DFT results

## SrMg2GaSi in I4mm
r²SCAN results
energy above hull: 0.0 meV/atom
cohesive energy: 2.95 eV/atom
states at Fermi level: 0.25 per eV per atom
unenhanced Sommerfeld coefficient: 3.00 mJ/(mol K²)
density: 3.35 g/cm³

## LiSr2Si3 in Fddd
r²SCAN results
energy above hull: 0.0 meV/atom
cohesive energy: 3.71 eV/atom
states at Fermi level: 0.08 per eV per atom
unenhanced Sommerfeld coefficient: 1.14 mJ/(mol K²)
density: 3.07 g/cm³

## La4Zn3Al in R-3m
r²SCAN results
energy above hull: 24 meV/atom
cohesive energy: 3.31 eV/atom
states at Fermi level: 1.06 per eV per atom
unenhanced Sommerfeld coefficient: 20.00 mJ/(mol K²)
density: 6.03 g/cm³

## LaY5Al4 in P4/mmm
r²SCAN results
energy above hull: 48 meV/atom
cohesive energy: 4.24 eV/atom
states at Fermi level: 0.52 per eV per atom
unenhanced Sommerfeld coefficient: 12.3 mJ/(mol K²)
density: 4.43 g/cm³

## La4Ga2C in I4/mmm
r²SCAN results
energy above hull: 77 meV/atom
cohesive energy: 4.57 eV/atom
states at Fermi level: 0.12 per eV per atom
unenhanced Sommerfeld coefficient: 1.89 mJ/(mol K²)
density: 5.72 g/cm³

## YScIr2 in Cmmm
r²SCAN results
energy above hull: 62 meV/atom
cohesive energy: 6.53 eV/atom
states at Fermi level: 0.31 per eV per atom
unenhanced Sommerfeld coefficient: 2.96 mJ/(mol K²)
density: 11.77 g/cm³
formation energy with spin-orbit coupling: -0.907 eV/atom

## CaIrInSn in Cmc21
r²SCAN results
energy above hull: 0.0 meV/atom
cohesive energy: 4.33 eV/atom
states at Fermi level: 0.41 per eV per atom
unenhanced Sommerfeld coefficient: 3.84 mJ/(mol K²)
density: 8.67 g/cm³
formation energy with spin-orbit coupling: -0.600 eV/atom

## Sc9Al3N2 in P-3m1
r²SCAN results
energy above hull: 35 meV/atom
cohesive energy: 4.95 eV/atom
states at Fermi level: 0.76 per eV per atom
unenhanced Sommerfeld coefficient: 24.9 mJ/(mol K²)
density: 3.29 g/cm³

## RhIr3Si2 in Pmc21
r²SCAN results
energy above hull: 63 meV/atom
cohesive energy: 6.59 eV/atom
states at Fermi level: 0.49 per eV per atom
unenhanced Sommerfeld coefficient: 6.96 mJ/(mol K²)
density: 15.23 g/cm³
formation energy with spin-orbit coupling: -0.542 eV/atom

## CaBeP in P63/mmc
r²SCAN results
energy above hull: 93 meV/atom
cohesive energy: 3.95 eV/atom
states at Fermi level: 0.38 per eV per atom
unenhanced Sommerfeld coefficient: 2.67 mJ/(mol K²)
density: 2.61 g/cm³

## Ca4PtAu3 in Pmm2
r²SCAN results
energy above hull: 4 meV/atom
cohesive energy: 3.92 eV/atom
states at Fermi level: 0.41 per eV per atom
unenhanced Sommerfeld coefficient: 7.76 mJ/(mol K²)
density: 7.99 g/cm³
formation energy with spin-orbit coupling: -0.875 eV/atom

## Co5Zn2GeB2 in P4/mbm
r²SCAN results
energy above hull: 53 meV/atom
cohesive energy: 4.39 eV/atom
states at Fermi level: 0.21 per eV per atom
unenhanced Sommerfeld coefficient: 5.0 mJ/(mol K²)
density: 8.54 g/cm³